Calculated properties

AuBi (P4/mmm) was studied in PBEsol, where its theoretical density equals 14.64 g/cc, its nearest-neighbor distance averaged over all atoms equals 3.113 Å, its unit cell dimension a equals 3.452 Å, its lattice parameter c equals 3.865 Å and its avg. NN distance at the Bi site (12 neighbors) equals 3.226 Å.

Co2Pd2O7 (Fd-3m, #227) was studied in r²SCAN+U, where its shear modulus μ equals 81.3 GPa, its Young modulus equals 212 GPa, its Poisson's ratio ν equals 0.30, its theoretical density equals 6.60 g/cc, its bulk modulus B equals 179 GPa and its universal anisotropy index A^U equals 0.35.

Within HSE06, RbCeF4 (Pnma) is found to have a theoretical minimum direct energy gap of 4.77 eV.

The (111) facet of Sr4LaPt2 (C2/c, #15) was studied in r2SCAN, where its E_vac − E_F equals 2.54 eV.

Within r2SCAN, zinc metaarsenite (P4_2/mbc, #135) (temp. 300 K) is found to have a lattice thermal conductivity of 3.0 W/m·K, a k_L (no isotope scattering) of 3.0 W/m·K, a lattice thermal conductivity κ_L for 100 nm grains of 2.3 W/m·K, a lattice component of thermal diffusivity of 1.3 mm²/s, a heat capacity at constant volume (C_v) of 2.28 MJ/(m³ K) and an anharmonic phonon line width in % of frequency (heat-capacity-weighted average) of 3.3.

Fe6Al2B (Fm-3m, #225) was studied in r2SCAN, where its 450 nm reflectance equals 49 %, its 550 nm reflectance equals 50 %, its 633 nm reflectance equals 57 % and its 650 nm reflectance equals 57 %.

The (100) facet of SnSiO4 (I-4, #82) was studied in r2SCAN, where its specific surface energy equals 0.82 J/m².

Within r2SCAN, neutral Va_F in Sr2SnS3F2 (Pnma, #62) (fluorine-rich environment) is found to have an E_f of 5.99 eV.

Within r²SCAN+rVV10, Au(111) on Ga2O3(010) (β-gallia structure) (remark: this method failed a lab check: a work of adhesion's change between two substrates) is found to have a work of separation (WoS) of 1.14 J/m², a work of adhesion W_ad (at most 2γ_metal) of 1.14 J/m² and a θ_c of 94.1 degrees.

Within r²SCAN+rVV10, C12H12Br2CuN2 (C2/c) is found to have an effective density of states at the valence band edge at 300 K of 6.6e+20 cm^-3, an E(VB) − E(VB−1) in the spin channel of the valence-band maximum of 0.00 eV and a splitting between the highest spin-up and highest spin-down valence states of 0.01 eV.

S_i in Ba2TiS4 (P2_1/m, #11) (in the growth regime where the defect forms most readily) was studied in r²SCAN+rVV10 with HSE06 band edges, where its defect formation energy at mid-gap equals 0.54 eV.

Ca5MgZn (P4/mmm, #123) was studied in r2SCAN, where its bare Drude plasma energy equals 2.95 eV, its lowest of the three principal unscreened plasma energies equals 2.48 eV, its lowest bulk plasmon energy equals 9.37 eV, its −Re(ε)/Im(ε) at a wavelength of 633 nm equals 1.4, its fraction of incident sunlight absorbed by an opaque specimen equals 33 % and its VLT (10 nm film) equals 53 %.

C on N's site next to a vacancy of Ga in wurtzite GaN (P63mc) was studied in HSE06 (remark: C_N–v_Ga can rearrange into a lower defect; shallow levels aren't counted), where its lowest stable charge state equals -3 e.

Within r2SCAN, Mg6RuTe2 (P-62m, #189) is found to have a 450 nm reflectance of 45 %, a 550 nm reflectance of 46 %, a 633 nm reflectance of 46 % and a 650 nm reflectance of 45 %.

Within r2SCAN, dihafnium selenide (P6_3/mmc, #194) is found to have a ħω_p,a of 2.5 eV and a Drude plasma energy ħω_p in the c direction of 1.5 eV.

PdAuSe2 (R-3m) was studied in r2SCAN, where its bare Drude plasma energy equals 3.89 eV, its lowest of the three principal unscreened plasma energies equals 3.48 eV, its lowest bulk plasmon energy equals 15.31 eV, its fraction of incident sunlight absorbed by an opaque specimen equals 54 %, its VLT (10 nm film) equals 32 % and its hyperbolic spectral bandwidth Δ(ħω) equals 0.05 eV.

BaNiRhSn2 (I-4m2, #119) was studied in r2SCAN, where its resistivity–mean free path product along the worst axis equals 25.5 ×10⁻¹⁶ Ω m².

Within r²SCAN+rVV10, C12H19NO6 (P2_1, #4) is found to have an energy separation ΔE to the next valence band of 0.18 eV.

Within r2SCAN, Zn2SeS (P3m1, #156) (temp. 600 K) is found to have a percentage ratio of third-order to harmonic forces under classical thermal sampling of 30, a four-phonon share of heat-carrying phonon scattering in per cent of 24 and a Wigner coherence term as a percentage of total κ_L of 1.

PbHgBr2 (R-3m, #166) was studied in r²SCAN+rVV10, where its effective mass of electrons in the (001) plane equals 0.32 m_0 and its conduction-band effective mass along c equals 0.65 m_0.

LiAu(IO3)4 (P-1, #2) was studied in HSE06, where its theoretical minimum direct energy gap equals 3.21 eV, its theoretical E_gap with SO coupling equals 3.15 eV and its theoretical minimum direct band gap with spin-orbit coupling equals 3.26 eV.

Within r²SCAN with HSE06 band edges, H_i in lithium hexafluoroarsenate(V) (R-3, #148) is found to have a ZPL for capture of a valence-band hole (initial charge state 0) of 5.59 eV, a Franck–Condon shift for hole capture at charge 0 of 2.34 eV, a mean phonon energy E_ph for capture of a hole by the 0 charge state of 62 meV, a lower-bound estimate of the Huang–Rhys parameter S for hole trapping in charge state 0 of 37.7, a classical NMP hole-capture barrier (initial charge state 0) of 1.12 eV and an E_em (radiative h⁺ capture, initial charge 0) of 3.25 eV.

Within r²SCAN+rVV10 with HSE06 band edges, a vertical WTeSe/PdS2 heterostructure of monolayers (remark: this method failed a lab check: barrier for holes) is found to have a valence-band edge of the bottom layer above that of the top layer of -0.788 eV.

KAsClF3 (P-1) was studied in r2SCAN, where its ⟨V_Bader⟩(K) equals 20.1 Å³, its ⟨V_Bader⟩(As) equals 14.9 Å³, its ⟨V_Bader⟩(Cl) equals 33.1 Å³ and its ⟨V_Bader⟩(F) equals 15.3 Å³.